## Al3Sc5N8 [Pmmm]
PBEsol results
lowest Γ-point phonon frequency excluding acoustic modes (imaginary reported as negative): 144.1 cm-1